Simulation summary

With DFT-r2SCAN, we obtain for NNaO3 (P6_3/mmc, no. 194) a volume of the unit cell of 148.1 Å³ and a number of formula units Z of 2.